B2 CdSm by r²SCAN → total density of states (TDOS) at E_F 0.95 per eV per atom, Sommerfeld constant without mass enhancement 4.48 mJ/(mol K²), volumetric mass density 8.00 g/cm³, net magnetic moment excluding 4f moments 0.49 μB per formula unit
amorphous Zr67Cu28Al5 by r²SCAN (remark: a learned potential made the glass) → total density of states (TDOS) at E_F 0.93 per eV per atom, unrenormalised electronic heat capacity coefficient 2.6 ×10⁻⁴ k_B/K per atom
amorphous Ti60Ta20Zr20 by r²SCAN (remark: a learned potential made the glass; some cells are partly ordered) → total density of states (TDOS) at E_F 1.2 per eV per atom, unrenormalised electronic heat capacity coefficient 3.5 ×10⁻⁴ k_B/K per atom
amorphous Ca70Zr30 by r²SCAN (remark: a learned potential made the glass; the alloy has partly unmixed) → total density of states (TDOS) at E_F 1.2 per eV per atom, unrenormalised electronic heat capacity coefficient 3.4 ×10⁻⁴ k_B/K per atom
amorphous W76B24 by r²SCAN (remark: a learned potential made the glass) → total density of states (TDOS) at E_F 0.48 per eV per atom, unrenormalised electronic heat capacity coefficient 1.3 ×10⁻⁴ k_B/K per atom
amorphous Zr78Nb22 by r²SCAN (remark: a learned potential made the glass) → total density of states (TDOS) at E_F 1.1 per eV per atom, unrenormalised electronic heat capacity coefficient 3.2 ×10⁻⁴ k_B/K per atom
amorphous W57Ti35Zn8 by r²SCAN (remark: a learned potential made the glass; some cells are partly ordered) → total density of states (TDOS) at E_F 0.82 per eV per atom, unrenormalised electronic heat capacity coefficient 2.3 ×10⁻⁴ k_B/K per atom
amorphous Ta62Cu23Ir8Pt7 by r²SCAN (remark: a learned potential made the glass; some cells are partly ordered) → total density of states (TDOS) at E_F 0.70 per eV per atom, unrenormalised electronic heat capacity coefficient 2.0 ×10⁻⁴ k_B/K per atom
amorphous La44Ca30Ti26 by r²SCAN (remark: a learned potential made the glass; the alloy has partly unmixed) → total density of states (TDOS) at E_F 1.3 per eV per atom, unrenormalised electronic heat capacity coefficient 3.6 ×10⁻⁴ k_B/K per atom